{"compound": "Cs3Cr2I9", "space_group": "P63/mmc", "method": "r2SCAN+U+rVV10", "electron mass (in the ab plane) [m_e]": 2.3, "electron mass (along c) [m_e]": 1.7}
{"compound": "MnMo4Ta5", "space_group": "#123", "method": "r2SCAN", "bulk modulus [GPa]": 243}